DFT (r2SCAN) gives holmium nickel boride (HoNiB4) (I4/mmm, tetragonal) (remark: 4f moments left out) a total magnetic moment of 0.00 μB/formula unit. r2SCAN+D4 predicts that La2MoO12Te3 (Pnma, orthorhombic) has a total magnetic moment of 0.00 μB/formula unit. DFT (PBEsol) predicts that Li2Co2NiRh3 intermetallic (P-6m2, hexagonal) (remark: the magnetic order is undecided) has a magnetic moment per formula unit of 5.37 μB. r2SCAN+rVV10 predicts that lithium magnesium indium oxide (LiMg2InO4) (P4/mmm, tetragonal) has a net magnetic moment per f.u. of 0.00 μ_B. DFT (r2SCAN) predicts that lithium barium manganese fluoride (LiBaMnF6) (Cc, monoclinic) (remark: another spin order may be lower) has a net magnetic moment of 4.00 μB/formula unit. DFT-LDA gives nickel germanide (Ni5Ge) (Cmmm, orthorhombic) a total spin moment per formula unit of 0.57 μB. DFT (r2SCAN) gives BaCa intermetallic (P4/mmm, tetragonal) a magnetic moment of 0.00 μB/formula unit. DFT (r2SCAN) predicts that RbKCu2F6 (P4/nbm) has a magnetic moment of 0.00 μB/formula unit. DFT (r2SCAN) predicts that MgTi4Mn2 intermetallic (R-3m, rhombohedral) has a total spin moment of 0.00 μB per formula unit. r2SCAN+D4 predicts that F14Ti2Xe3 (P-1, triclinic) has a total spin moment of 0.00 μB per formula unit. DFT (r2SCAN) gives CoMnO10Si2Sr2 (P-1, triclinic) a magnetic moment of 0.00 μB/formula unit. DFT (r2SCAN) gives YB3O6 (yttrium metaborate) (P21, monoclinic) a magnetic moment of 0.00 μB per formula unit. DFT (PBEsol) predicts that CaCoOS (Cmc21, orthorhombic) has a total spin moment per formula unit of 0.00 μB. SCAN predicts that Fe2CoPd5 intermetallic (P4/mmm, tetragonal) (remark: another spin order may be lower) has a magnetic moment of 10.33 μB/formula unit. DFT (r2SCAN) predicts that CeCu2GdO2Se2 (P4mm, tetragonal) has a total spin moment of 6.0 μB per formula unit. r2SCAN+rVV10 predicts that rubidium silver bismuth selenide (Rb2AgBiSe4) (Fddd, orthorhombic) has a magnetic moment per formula unit of 0.00 μB.